- Y$_{2}$Pd$_{4}$CuSb$_{3}$ (space group P$\bar{4}$m2): r2SCAN abs. cross section per particle volume (small sphere in water, 400–700 nm) 20 μm²/μm³, abs. cross section per particle volume (small sphere in water, 700–1350 nm) 7.8 μm²/μm³
- BiCoO3 (space group Pnma): r2SCAN+U shifted to the HSE06 gap computed absorption onset energy minus bandgap 0.03 eV, lowest photon energy with direct absorption coefficient α$_{dir}$ ≥ 10 μm⁻¹ 2.31 eV, linear absorption coefficient (direct transitions, 589 nm) 2.6 per μm, photovoltaic efficiency limit of a 0.5 μm film from direct optical transitions 21.2 %
- Rb2CrNpSe4 (space group P2/m): r2SCAN+rVV10 V/N 28.3 Å3/atom
- TiNb$_{4}$Mn$_{5}$ (space group P4/mmm): r2SCAN average Bader volume per Ti atom 10.1 Å^3, average Bader volume per Nb atom 14.2 Å^3, average Bader volume per Mn atom 14.6 Å^3